Computed values

* Ba4Fe3TiO12 (Im-3): DFT (r2SCAN) energy advantage of parallel spin alignment over the best alternative arrangement 10 meV per magnetic atom